At the r2SCAN + SOC level, monoclinic Tl<sub>2</sub>BaCeSe<sub>4</sub> [P2/m] shows a SOC-induced valence-band spin splitting of 0.00 meV, a valence-band spin-splitting constant of 0.00 eV Å, a conduction-band spin splitting of 0.00 meV and a linear spin-splitting coefficient of the conduction band of 0.00 eV Å. According to r2SCAN + SOC, monoclinic Sr<sub>2</sub>HfCl<sub>8</sub> [C2/m] has a SOC-induced valence-band spin splitting of 0.00 meV, a valence-band spin-splitting constant of 0.00 eV Å, a conduction-band spin splitting of 0.00 meV and a linear spin-splitting coefficient of the conduction band of 0.00 eV Å. At the r2SCAN + SOC level, rhombohedral KAg<sub>2</sub>RhF<sub>6</sub> [R-3] shows a SOC-induced valence-band spin splitting of 0.00 meV, a valence-band spin-splitting constant of 0.00 eV Å, a conduction-band spin splitting of 0.00 meV and a linear spin-splitting coefficient of the conduction band of 0.00 eV Å. According to r2SCAN + SOC, CuPdRhS4 [Imma] has a SOC-induced valence-band spin splitting of 0.00 meV, a valence-band spin-splitting constant of 0.00 eV Å, a conduction-band spin splitting of 0.00 meV and a linear spin-splitting coefficient of the conduction band of 0.00 eV Å. According to r2SCAN + SOC, tetragonal Rb<sub>2</sub>YbBr<sub>4</sub> [I4/mmm] has a SOC-induced valence-band spin splitting of 0.00 meV, a valence-band spin-splitting constant of 0.00 eV Å, a conduction-band spin splitting of 0.00 meV and a linear spin-splitting coefficient of the conduction band of 0.00 eV Å. According to r2SCAN + SOC, K3Tl2GaBr6 [C2/m] has a SOC-induced valence-band spin splitting of 0.00 meV, a valence-band spin-splitting constant of 0.00 eV Å, a conduction-band spin splitting of 0.00 meV and a linear spin-splitting coefficient of the conduction band of 0.00 eV Å. At the r2SCAN + SOC level, orthorhombic KZnAlF<sub>6</sub> [Pnma] shows a SOC-induced valence-band spin splitting of 0.00 meV, a valence-band spin-splitting constant of 0.00 eV Å, a conduction-band spin splitting of 0.00 meV and a linear spin-splitting coefficient of the conduction band of 0.00 eV Å. At the r2SCAN + SOC level, monoclinic KCuCl<sub>4</sub> [P2<sub>1</sub>/c] shows a SOC-induced valence-band spin splitting of 0.00 meV, a valence-band spin-splitting constant of 0.00 eV Å, a conduction-band spin splitting of 0.00 meV and a linear spin-splitting coefficient of the conduction band of 0.00 eV Å. At the r2SCAN + SOC level, orthorhombic La<sub>2</sub>AgScTe<sub>5</sub> [Cmc2<sub>1</sub>] shows a SOC-induced valence-band spin splitting of 21 meV, a valence-band spin-splitting constant of 0.53 eV Å, a conduction-band spin splitting of 7 meV and a linear spin-splitting coefficient of the conduction band of 0.13 eV Å. At the r2SCAN + SOC level, Fr3La(AsO4)2 [P-3m1] shows a SOC-induced valence-band spin splitting of 0.00 meV, a valence-band spin-splitting constant of 0.00 eV Å, a conduction-band spin splitting of 0.00 meV and a linear spin-splitting coefficient of the conduction band of 0.00 eV Å. At the r2SCAN + SOC level, triclinic C<sub>15</sub>H<sub>8</sub>O<sub>4</sub> [P-1] shows a SOC-induced valence-band spin splitting of 0.00 meV, a valence-band spin-splitting constant of 0.00 eV Å, a conduction-band spin splitting of 0.00 meV and a linear spin-splitting coefficient of the conduction band of 0.00 eV Å. At the r2SCAN + SOC level, orthorhombic KNaS<sub>3</sub> [Cmc2<sub>1</sub>] shows a SOC-induced valence-band spin splitting of 0.00 meV and a conduction-band spin splitting of 0.00 meV. At the r2SCAN + SOC level, monoclinic Cs<sub>2</sub>Rb<sub>3</sub>AgCl<sub>6</sub> [C2/m] shows a SOC-induced valence-band spin splitting of 0.00 meV, a valence-band spin-splitting constant of 0.00 eV Å, a conduction-band spin splitting of 0.00 meV and a linear spin-splitting coefficient of the conduction band of 0.00 eV Å. According to r2SCAN + SOC, hexagonal Zn<sub>2</sub>Sn<sub>3</sub>O<sub>8</sub> [P6<sub>3</sub>mc] has a SOC-induced valence-band spin splitting of 0.00 meV and a conduction-band spin splitting of 0.00 meV. At the r2SCAN + SOC level, monoclinic Tl<sub>2</sub>HBr<sub>3</sub> [C2/c] shows a SOC-induced valence-band spin splitting of 0.00 meV, a valence-band spin-splitting constant of 0.00 eV Å, a conduction-band spin splitting of 0.00 meV and a linear spin-splitting coefficient of the conduction band of 0.00 eV Å. According to r2SCAN + SOC, monoclinic K<sub>3</sub>Na<sub>2</sub>TlCl<sub>6</sub> [C2/m] has a SOC-induced valence-band spin splitting of 0.00 meV, a valence-band spin-splitting constant of 0.00 eV Å, a conduction-band spin splitting of 0.00 meV and a linear spin-splitting coefficient of the conduction band of 0.00 eV Å. According to r2SCAN + SOC, monoclinic C<sub>8</sub>H<sub>6</sub>N<sub>3</sub>NaO<sub>2</sub> [C2/c] has a SOC-induced valence-band spin splitting of 0.00 meV, a valence-band spin-splitting constant of 0.00 eV Å, a conduction-band spin splitting of 0.00 meV and a linear spin-splitting coefficient of the conduction band of 0.00 eV Å. According to r2SCAN + SOC, monoclinic Na<sub>2</sub>PtIr<sub>2</sub>S<sub>6</sub> [C2/m] has a SOC-induced valence-band spin splitting of 0.00 meV, a valence-band spin-splitting constant of 0.00 eV Å, a conduction-band spin splitting of 0.00 meV and a linear spin-splitting coefficient of the conduction band of 0.00 eV Å. At the r2SCAN + SOC level, cotunnite-type PbBr<sub>2</sub> [Pnma] shows a SOC-induced valence-band spin splitting of 0.00 meV, a valence-band spin-splitting constant of 0.00 eV Å, a conduction-band spin splitting of 0.00 meV and a linear spin-splitting coefficient of the conduction band of 0.00 eV Å. According to r2SCAN + SOC, MgGa2Br4 [C2/m] has a SOC-induced valence-band spin splitting of 0.00 meV, a valence-band spin-splitting constant of 0.00 eV Å, a conduction-band spin splitting of 0.00 meV and a linear spin-splitting coefficient of the conduction band of 0.00 eV Å. According to r2SCAN + SOC, cubic Ba<sub>2</sub>SrWO<sub>6</sub> [Fm-3m] has a SOC-induced valence-band spin splitting of 0.00 meV, a valence-band spin-splitting constant of 0.00 eV Å, a conduction-band spin splitting of 0.00 meV and a linear spin-splitting coefficient of the conduction band of 0.00 eV Å. According to r2SCAN + SOC, tetragonal C<sub>8</sub>H<sub>24</sub>N<sub>2</sub>O<sub>4</sub>S [P4<sub>2</sub>/nmc] has a SOC-induced valence-band spin splitting of 0.00 meV, a valence-band spin-splitting constant of 0.00 eV Å, a conduction-band spin splitting of 0.00 meV and a linear spin-splitting coefficient of the conduction band of 0.00 eV Å. According to r2SCAN + SOC, rhombohedral Cs<sub>3</sub>Rb<sub>2</sub>CuSb<sub>2</sub> [R-3m] has a SOC-induced valence-band spin splitting of 0.00 meV, a valence-band spin-splitting constant of 0.00 eV Å, a conduction-band spin splitting of 0.00 meV and a linear spin-splitting coefficient of the conduction band of 0.00 eV Å. According to r2SCAN + SOC, KLu(SO4)2 [R-3] has a SOC-induced valence-band spin splitting of 0.00 meV, a valence-band spin-splitting constant of 0.00 eV Å, a conduction-band spin splitting of 0.00 meV and a linear spin-splitting coefficient of the conduction band of 0.00 eV Å.